Calculated properties

With GGA-PBEsol, we obtain for TiPd2In (space group Fm-3m) a cell volume V of 257.4 Å³, a number of atoms in the cell of 16 and a volume per atom of 16.09 Å³.
With r²SCAN, we obtain for orthorhombic Au3 Pt2 Sr8 (space group Cmmm) a cell volume V of 841.1 Å³ and a number of atoms in the cell of 26.
With GGA-PBEsol, we obtain for orthorhombic S2 Sn1 Te2 W1 (space group Imm2) a cell volume V (Z = 4) of 662.3 Å³.
Calculations on cubic Ca1 In2 Se4 (space group Fd-3m) with GGA-PBEsol yield a cell volume V (56 atoms) of 1569 Å³.
With r²SCAN, we obtain for hexagonal B9 Ba3 O18 Y1 (space group P63/m) a cell volume V (62 atoms) of 760.1 Å³ and a volume per atom of 12.26 Å³.
With r²SCAN+U, we obtain for triclinic Al2 In1 O6 Ti1 (space group P-1) a cell volume V (40 atoms) of 460.4 Å³ and a volume per atom of 11.51 Å³.
With GGA-PBEsol, we obtain for Li5Ga4 (space group P-3m1) a cell volume V of 131.0 Å³ and a number of atoms in the cell of 9.
With GGA-PBEsol, we obtain for monoclinic Al1 Mg1 Na1 Se3 (space group C2/c) a cell volume V (Z = 4) of 567.4 Å³.
Calculations on D03-ordered triiron aluminide with GGA-PBE yield a cell volume V (Z = 4) of 188.9 Å³.
Calculations on tetragonal Cd1 Mg2 Te5 Zn2 (space group I-4m2) with AM05+U yield a cell volume V (20 atoms) of 627.8 Å³ and a volume per atom of 31.39 Å³.
With GGA-PBEsol, we obtain for cubic Ag1 Br4 Cu3 (space group Pm-3m) a cell volume V (Z = 1) of 156.9 Å³.
Calculations on monoclinic K3 La3 S3 Se1 Te2 (space group Cm) with HSE yield a cell volume V (Z = 2) of 788.6 Å³.